Calculated properties

At the r²SCAN+SOC level, BaPtGaSn$_{2}$ (I4mm) shows a conventional cell volume of 251.8 Å³, a number of formula units Z of 2 and a volume per atom of 25.18 Å³.

According to PBE+D3(BJ), antimony sulfide (R$\bar{3}$m) has a unit cell volume (hexagonal axes) of 352.8 Å³, a number of formula units Z of 3 and a volume per atom of 23.52 Å³.

According to DFT (PBEsol), TiNb$_{3}$O$_{8}$ (P2/m) has a volume of the unit cell of 135.9 Å³, a number of atoms in the cell of 12 and a volume per atom of 11.32 Å³.

According to r²SCAN+rVV10, NiFeTe$_{2}$ (P$\bar{4}$m2) has a conventional cell volume (4 atoms) of 90.12 Å³.

At the DFT (r2SCAN) level, TmPd6Sb (Fm-3m) shows a cell volume V (32 atoms) of 523.8 Å³.

According to r²SCAN+rVV10, Ca$_{3}$PbMo$_{2}$O$_{10}$ (Pmm2) has a unit cell volume of 266.4 Å³ and a number of formula units Z of 1.

At the hybrid DFT (HSE06) level, Rb$_{2}$CaZn$_{2}$S$_{4}$ (C2/m) shows a cell volume (Z = 2) of 458.4 Å³ and a volume per atom of 25.47 Å³.

At the AM05 level, Ga$_{2}$GeSiO$_{7}$ (Cm) shows a unit cell volume (22 atoms) of 244.3 Å³.

According to PBEsol0, cesium arsenide (Fm$\bar{3}$m) has a volume of the conventional unit cell (Z = 4) of 653.3 Å³ and a volume per atom of 40.83 Å³.

At the r²SCAN+rVV10 level, BaBiO$_{2}$Br (Pnma) shows a conventional cell volume of 451.0 Å³ and a number of atoms in the cell of 20.

At the DFT (PBEsol) level, Sc$_{2}$VAsO$_{8}$ (I$\bar{4}$) shows a volume of the unit cell of 247.1 Å³ and a number of formula units Z of 2.

At the r²SCAN+rVV10 level, 2H-MoS2 (P63/mmc) shows a unit cell volume of 108.4 Å³ and a number of atoms in the cell of 6.

At the BLYP+D3 level, Cs3Sn2PbI9 (P-3m1) shows a volume of the conventional unit cell of 745.6 Å³, a number of atoms in the cell of 15 and a volume per atom of 49.71 Å³.

At the r²SCAN+rVV10 level, perovskite NaSbO3 (Pnma) shows a unit cell volume of 223.8 Å³, a number of atoms in the cell of 20 and a volume per atom of 11.19 Å³.

According to DFT (PBE), Hf$_{2}$ZrFe$_{6}$Ni$_{3}$ (R$\bar{3}$m) has a volume of the conventional unit cell (hexagonal axes, 36 atoms) of 484.9 Å³ and a volume per atom of 13.47 Å³.

According to DFT (r2SCAN), NaAlTe2 (P-3m1) has a cell volume V (Z = 1) of 108.1 Å³ and a volume per atom of 27.02 Å³.